Simulation summary

crystal & space group & case & functional & remark & result \\
\hline
UHfS4 & Imma & - & DFT-HSE06 & - & calculated smallest direct gap 1.59 eV \\
ordered Mg0.5Hg0.5SiAs2 & I-4 & - & AMSET without the carriers' screening of phonons (r²SCAN's bands fitted to HSE06's, with spin-orbit coupling) & - & POP share of the total hole scattering rate at 300 K (pure crystal) 97 %; p-type power factor anisotropy at 300 K (AMSET, best-axis peak over worst-axis value at the same doping) 1.1; p-type PF_max (AMSET, best axis, 300 K) 15.8 μW/(cm K²); electrical conductivity σ computed with AMSET for 10¹⁹ cm⁻³ hole doping at 300 K 111 S/cm; AMSET-calculated mobility at 300 K for a hole concentration of 10¹⁹ cm⁻³ 69 cm2/V·s \\
Y3MgAgAu2Ga2 & Amm2 & - & DFT-r2SCAN & - & EFG tensor eigenvalue V_zz for Ga -3.30 ×10²¹ V/m²; (V_xx − V_yy)/V_zz at the Ga site 0.42; Ga quadrupolar coupling magnitude 13.6 MHz; highest nuclear quadrupole resonance frequency of gallium 7.02 MHz \\
amorphous La81Ti19 oxide & - & - & r²SCAN+rVV10 & a learned potential made the glass & density 5.905 g cm⁻³; E 79.871 GPa; average cation CN 6.430; average distance between bonded atoms 2.391 Å; formation energy per atom (E_form) -3.651 eV per atom \\
Sr2ScInS5 & Cmc2_1 & - & DFT-r2SCAN & - & conduction-band density-of-states effective mass 0.79 m_0; effective density of states at the conduction band edge at 300 K 1.8e+19 cm⁻³; ΔE to next CB 0.24 eV; hole effective mass m_h* 1.2 m_0; effective hole mass for density of states calculations 1.2 m_0; valence-band effective DOS at 300 K 3.5e+19 cm⁻³ \\
amorphous HfSiO4 & - & Te on Hf's site, mean over sites, Fermi level at the valence band's top, against trigonal Te and hcp Hf & DFT-r2SCAN & the same calculation in HSE06 failed its lab check; a learned potential made the glass & E_form for charge state +2 7.34 eV; E_form for charge state +1 7.81 eV; E_form for charge state 0 7.98 eV; E_form for charge state -1 11.33 eV \\
GaO & P6_3/mmc & spin polarization neglected & DFT-HSE06 & - & calculated smallest direct gap 2.78 eV; density 5.17 g cm⁻³ \\
Ag5Zn2Al2 & P-1 & - & DFT-r2SCAN & - & nearest-neighbour Zn–Zn distance 2.51 Å; closest Ag–Zn contact distance 2.66 Å; closest Ag–Al contact distance 2.69 Å \\